Simulation summary

Sn₃Ge₂ (P4/mbm, tetragonal) | SevenNet-l3i5 (machine-learned potential) | volume of the conventional unit cell: 245.8 Å³ | number of atoms in the cell: 10
LaAuAs₂ (P4/nmm, tetragonal) | r2SCAN | volume of the conventional unit cell: 180.3 Å³ | number of atoms in the cell: 8 | volume per atom: 22.54 Å³
RuAgF₆ (P3̄1c, trigonal) | r2SCAN | volume of the conventional unit cell: 235.0 Å³ | number of atoms in the cell: 16
AlCu (R3̄m, rhombohedral) | EAM (force field) (remark: doubtful: it relaxed to a cell whose proportions differ from the given one's by over 8%) | volume of the conventional unit cell (hexagonal axes, 6 atoms): 86.50 Å³
Sr3B2S6 (C2/c) | r2SCAN | volume of the conventional unit cell (44 atoms): 1031 Å³
Co₂ZnNb₂O₈ (C2/c, monoclinic) | PBE+U | volume of the conventional unit cell: 669.8 Å³ | number of atoms in the cell: 52
Nb₆AlPb (Pm3̄, cubic) | r2SCAN | volume of the conventional unit cell (8 atoms): 146.4 Å³
Hf4GaS8 (F-43m) | SevenNet-0 (machine-learned potential) | volume of the conventional unit cell: 1122 Å³ | number of formula units Z: 4
AlB2-type hafnium diboride (P6/mmm, hexagonal) | rSCAN | volume of the conventional unit cell: 29.64 Å³ | number of atoms in the cell: 3
Be₄WO₇ (F4̄3m, cubic) | r2SCAN | volume of the conventional unit cell: 437.3 Å³ | number of formula units Z: 4
Rb₄BiPa₃O₁₂ (Im3̄m, cubic) | r2SCAN | volume of the conventional unit cell (Z = 2): 654.4 Å³ | volume per atom: 16.36 Å³
Ba₃Sc₁₀Ru₈ (P4/mmm, tetragonal) | r2SCAN | volume of the conventional unit cell (21 atoms): 541.4 Å³ | volume per atom: 25.78 Å³
HgMg₄STe₄ (R3m, rhombohedral) | PET-MAD-S 1.6 (machine-learned potential) | volume of the conventional unit cell (hexagonal axes): 951.3 Å³ | number of formula units Z: 3
Sr2Ni3CuAs4 (P-4m2) | r2SCAN | volume of the conventional unit cell: 174.8 Å³ | number of atoms in the cell: 10
CaCuPb₃ (Cmmm, orthorhombic) | r2SCAN | volume of the conventional unit cell (Z = 4): 563.8 Å³
α-germanium telluride | PET-OMAD-S (machine-learned potential) | volume of the conventional unit cell (hexagonal axes, 6 atoms): 156.6 Å³ | volume per atom: 26.11 Å³
AgLaO₂ (R3̄m, rhombohedral) | PBEsol | volume of the conventional unit cell (hexagonal axes, Z = 3): 227.3 Å³ | volume per atom: 18.94 Å³
BaSrCo₄P₈ (P4/mmm, tetragonal) | r2SCAN | volume of the conventional unit cell: 234.6 Å³ | number of formula units Z: 1 | volume per atom: 16.76 Å³
SnV₂Br₆ (C2/m, monoclinic) | r2SCAN+U+rVV10 | volume of the conventional unit cell: 517.3 Å³ | number of formula units Z: 2 | volume per atom: 28.74 Å³
Bi₂RuAlO₆ (R3̄, rhombohedral) | MACE-MPA-0 (machine-learned potential) | volume of the conventional unit cell (hexagonal axes): 361.9 Å³ | number of atoms in the cell: 30
BaH₂ (barium hydride) (Pnma, orthorhombic) | PBE | volume of the conventional unit cell (12 atoms): 222.4 Å³
Li3CrMo2O6 (C2/m) | PBEsol (remark: not the ground state; doubtful) | volume of the conventional unit cell (24 atoms): 210.2 Å³ | volume per atom: 8.760 Å³
Zr3SiO8 (R-3m) | SCAN | volume of the conventional unit cell (hexagonal axes, Z = 3): 374.2 Å³
Cu₂HgSiTe₃Se (Cm, monoclinic) | r2SCAN+rVV10 | volume of the conventional unit cell (16 atoms): 418.6 Å³ | volume per atom: 26.16 Å³